Simulation summary

Within r2SCAN, orthorhombic Ni2 Rh1 Sc6 (Immm) is found to have a cell volume of 678.6 Å³ and a number of formula units Z of 4.
Within PET-OMat-S (machine-learned potential), monoclinic ordered ZrSn₀.₅Ge₀.₅SiN₄ (Pm) is found to have a cell volume (14 atoms) of 197.7 Å³ and a volume per atom of 14.12 Å³.
Ta2N (P-3m1) was studied in PET-OMat-S (machine-learned potential), where its unit cell volume equals 40.57 Å³ and its number of formula units Z equals 1.
beta1-Mg₃In was studied in r2SCAN, where its volume of the unit cell (hexagonal axes) equals 1065 Å³ and its number of atoms in the cell equals 48.
orthorhombic Ge1 Si5 (Pmn2₁) was studied in HSE06, where its unit cell volume (12 atoms) equals 246.3 Å³ and its volume per atom equals 20.52 Å³.
Within r2SCAN, cubic ordered Mg₀.₂₅Hg₀.₇₅S (P-43m) is found to have a volume of the unit cell (8 atoms) of 200.7 Å³ and a volume per atom of 25.09 Å³.
monoclinic Co1 Na2 O4 Ru1 (C2/m) was studied in PET-OMat-S (machine-learned potential), where its cell volume V (16 atoms) equals 177.1 Å³ and its volume per atom equals 11.07 Å³.
Within r2SCAN+U, tetragonal Bi1 Mn2 O6 Sr1 (I4mm) is found to have a unit cell volume (20 atoms) of 234.2 Å³.
MoMn3AlAs4 (P4/m) was studied in r2SCAN+rVV10, where its unit cell volume (Z = 4) equals 601.6 Å³.
Dy2O3 (Ia-3) was studied in revPBE+D3, where its volume of the conventional unit cell equals 1195 Å³, its number of formula units Z equals 16 and its volume per atom equals 14.94 Å³.
Within PET-OMat-S (machine-learned potential), MgCu3O4 (Pm) is found to have a unit cell volume of 93.44 Å³ and a number of formula units Z of 1.
MgRhZnGa (F-43m) was studied in optB88-vdW, where its volume of the conventional unit cell (Z = 4) equals 240.6 Å³.
monoclinic ordered K₁.₅Na₀.₅AgP (Pm) was studied in r2SCAN+rVV10, where its unit-cell volume (8 atoms) equals 209.0 Å³.
Within r2SCAN+rVV10, monoclinic Br4 Cs1 Li1 Sr1 (P2₁/m) is found to have a unit-cell volume (14 atoms) of 463.8 Å³.
rhombohedral Pd3 Te8 (R-3) was studied in r2SCAN+rVV10, where its cell volume V (hexagonal axes, Z = 3) equals 830.3 Å³.
Within r2SCAN+rVV10, orthorhombic K3 S2 Ta1 Te2 (Fmm2) is found to have a unit-cell volume of 1086 Å³, a number of atoms in the cell of 32 and a volume per atom of 33.94 Å³.